Task: estimate the r2SCAN meta-GGA result for TlCuIO$_{6}$ (space group No. 149).
Answer: local magnetic moment on Cu 0.74 μ_B

Q: What does r2SCAN meta-GGA give for Ni$_{2}$RhPd (space group No. 47)?
A: The local magnetic moment on Ni is 0.99 μ_B, the local magnetic moment on Rh is 0.97 μ_B and the local magnetic moment on Pd is 0.31 μ_B.

Q: What does r2SCAN meta-GGA give for Mn$_{2}$VGe (space group No. 225)?
A: The local magnetic moment on Mn is 3.48 μ_B and the local magnetic moment on V is -1.89 μ_B.

Task: estimate the r2SCAN meta-GGA result for Y$_{2}$Sc$_{2}$C$_{2}$N (space group No. 12).
Answer: local magnetic moment on Y 0.05 μ_B and local magnetic moment on Sc 0.06 μ_B

Task: estimate the r2SCAN meta-GGA result for RhPt3 (space group P4/mmm).
Answer: local magnetic moment on Rh 1.08 μ_B

Q: What does r2SCAN+U give for Sr$_{3}$Fe$_{2}$PdO$_{9}$ (space group No. 164)?
A: The local magnetic moment on Fe is 3.47 μ_B and the local magnetic moment on Pd is 0.29 μ_B.

Task: estimate the r2SCAN meta-GGA result for Pd14PtSe (space group Amm2).
Answer: local magnetic moment on Pt 0.28 μ_B

Task: estimate the r2SCAN meta-GGA result for Fe$_{3}$Ni$_{2}$N (space group No. 213).
Answer: local magnetic moment on Fe 2.60 μ_B and local magnetic moment on Ni 0.87 μ_B

Q: What does r2SCAN meta-GGA give for CeNiZn (space group No. 189)?
A: The local magnetic moment on Ce is 0.37 μ_B.

Task: estimate the r2SCAN+U result for MnAlCrO$_{4}$ (space group No. 74).
Answer: local magnetic moment on Mn 4.02 μ_B and local magnetic moment on Cr -2.43 μ_B

Q: What does r2SCAN+U give for Cr4OF11 (space group P-1)?
A: The local magnetic moment on O is -0.38 μ_B.

Task: estimate the r2SCAN meta-GGA result for Y2CuB2 (space group Cmmm).
Answer: local magnetic moment on Y 0.07 μ_B

Q: What does r2SCAN+rVV10 give for MnTiTe$_{4}$ (space group No. 10)?
A: The local magnetic moment on Mn is 3.67 μ_B and the local magnetic moment on Ti is 0.21 μ_B.

Q: What does r2SCAN+U give for RbNa$_{2}$CeBr$_{6}$ (space group No. 146)?
A: The local magnetic moment on Ce is 1.01 μ_B.

Q: What does r2SCAN+rVV10 give for RbPb2PuBr8 (space group P2/m)?
A: The local magnetic moment on Pu is 4.80 μ_B.

Q: What does r2SCAN+U give for LaCu3Mn4O12 (space group Im-3)?
A: The local magnetic moment on Cu is -0.68 μ_B, the local magnetic moment on Mn is 2.90 μ_B and the local magnetic moment on O is -0.10 μ_B.